First-principles data

We ran PBE+U on V2LiNa3O6 (space group C2/c, no. 15) (remark: another spin order may be lower) and found that its net magnetic moment per f.u. is 2.00 μ_B.
We ran r2SCAN on NbPdAgO4 (space group Pca21, no. 29) and found that its total magnetic moment is 0.00 μB per formula unit.